First-principles data

Sc3TiO6 in P-62m
functional: DFT (PBEsol)
unit-cell volume: 139.2 Å³
number of formula units Z: 1
volume per atom: 13.92 Å³

Na2ReSe4 in P-62m, No. 189
functional: DFT (PBE)
unit-cell volume (21 atoms): 486.2 Å³
volume per atom: 23.15 Å³

Mn2GaO6 in P42/mnm, No. 136
functional: r2SCAN meta-GGA
unit-cell volume (Z = 2): 169.4 Å³

CaAg2GaAl in Imm2, No. 44
functional: r2SCAN meta-GGA
unit-cell volume: 207.0 Å³
number of atoms in the cell: 10
volume per atom: 20.70 Å³

Rb2Mg2S3 in C2/m
functional: r2SCAN meta-GGA
unit-cell volume: 387.8 Å³
number of atoms in the cell: 14
volume per atom: 27.70 Å³

NbSiAs in P4/nmm
functional: r²SCAN+SOC
unit-cell volume: 97.21 Å³
number of formula units Z: 2

rock-salt vanadium carbide in Fm-3m, No. 225
functional: DFT-LDA
unit-cell volume (8 atoms): 68.43 Å³

Sr2UCuAgS5 in Cm, No. 8
functional: MACE-MPA-0 (machine-learned potential)
unit-cell volume: 463.5 Å³
number of atoms in the cell: 20

AlB2-type VB2 in P6/mmm
functional: TPSS
unit-cell volume: 23.15 Å³
number of atoms in the cell: 3

Au2NiIn in I4/mmm, No. 139
functional: DFT (PBEsol)
unit-cell volume (Z = 2): 128.8 Å³

rock-salt InP in Fm-3m
functional: HSE06 hybrid DFT
unit-cell volume: 163.7 Å³
number of atoms in the cell: 8
volume per atom: 20.47 Å³

cadmium metastannate in R3c, No. 161
functional: MACE-MPA-0 (machine-learned potential)
unit-cell volume (hexagonal axes): 385.3 Å³
number of atoms in the cell: 30

VTlF2 in R-3m, No. 166
functional: DFT (PBEsol)
unit-cell volume (hexagonal axes): 230.0 Å³
number of atoms in the cell: 12
volume per atom: 19.17 Å³

K2MgF4 in I4/mmm, No. 139
functional: PBE0
unit-cell volume (14 atoms): 210.3 Å³

PbHg4Te3Se2 in C2/m
functional: PET-MAD-S 1.6 (machine-learned potential)
unit-cell volume: 555.4 Å³
number of atoms in the cell: 20

InGa4Sb3P2 in Imm2
functional: DFT (PBEsol)
unit-cell volume: 519.1 Å³
number of formula units Z: 2